Computed values

compound & space group & system & theory & coefficient of the T-linear term in the electronic heat capacity [mJ/(mol K²)] \\
\hline
Y2Mn3FeAl4C2 & Fmmm & - & PBEsol+DMFT & 58.50 \\
Al$_4$Mo & #87 & - & PBEsol+DMFT & 8.010 \\
HfN$_2$Ti$_2$ & #71 & - & PBEsol+DMFT & 5.770 \\
CoNiSb$_4$V$_2$ & #164 & +0.75% (0001) biaxial strain & PBEsol+DMFT & 25.320 \\
RuCo2GeSi2 & Amm2 & +2% uniaxial strain along [001] & PBEsol+DMFT & 17.754 \\
Se$_4$Ta$_2$Ti & #12 & - & PBEsol+DMFT & 37.135 \\
AuNbPt & #63 & - & PBEsol+DMFT & 4.635 \\
CoNi2 & P-3m1 & (0001) surface, 18.0 Å film & PBEsol+DMFT & 63.03 \\
NiTe & R3m & - & PBEsol+DMFT & 3.418 \\
V2SSe3 & Pmn21 & +1.5% biaxial strain in the (001) plane & PBEsol+DMFT & 34.938 \\
GaPtTi & #194 & - & PBEsol+DMFT & 5.340 \\
(10$\bar{1}$0)-oriented Co$_4$MoNb surface & #164 & 4.0 Å thick film & PBEsol+DMFT & 54.246 \\